Calculations on AgPtAu6 [I4/mmm, tetragonal] (+0.75% biaxial strain in the (110) plane) with PBEsol yield a mean in-plane stress, positive in tension of 0.940 GPa.